Ba3SrO3 (space group R3m) by N12 -> cell volume (hexagonal axes) 624.3 Å³, number of atoms in the cell 21
IrPt3Ge4 (space group Pm) by r2SCAN -> cell volume 128.9 Å³, number of formula units Z 1, volume per atom 16.11 Å³
Hf2RhCu3 (space group P4mm) by PET-OMat-S (machine-learned potential) -> cell volume (6 atoms) 92.84 Å³, volume per atom 15.47 Å³
Ba4TiSn3O12 (space group Im-3m) by SevenNet-0 (machine-learned potential) -> cell volume (40 atoms) 571.0 Å³, volume per atom 14.28 Å³